Simulation summary

B2NP (P-4m2), +3% uniaxial strain along [001] by B3LYP => theoretical bandgap 2.3 eV
Hg3IBr5 (Cc) by HSE06 hybrid DFT => theoretical bandgap 2.9 eV
beta-BaCu2S2, +1.5% biaxial strain in the (001) plane by r2SCAN+D4 => theoretical bandgap 0.6 eV [experiment: unstrained BaCu2S2 (α, Pnma): band gap = 2.3 eV]
alpha-TeO2 (P41212) by HSE06 hybrid DFT => theoretical bandgap 4.2 eV [experiment: optical gap = 3.5 eV]
KMnFeO4 (P1) by r2SCAN+U => theoretical bandgap 1.8 eV
BN (F-43m) by GW (G₀W₀@PBE) => theoretical bandgap 6.1 eV [experiment: band gap = 6.2 eV (cubic, indirect)]
MgIn2Se4 (R-3m) by HSE06 hybrid DFT => theoretical bandgap 1.3 eV
Sc2ZrFe6 (I41/amd) by r2SCAN meta-GGA => theoretical bandgap 0.0 eV